First-principles data

CuLi2PS4 [I-4, No. 82] by DFT-LDA => average high-frequency dielectric constant 6.018, static refractive index n(0) averaged over directions 2.453, linear birefringence (e-ray index minus o-ray index) 0.156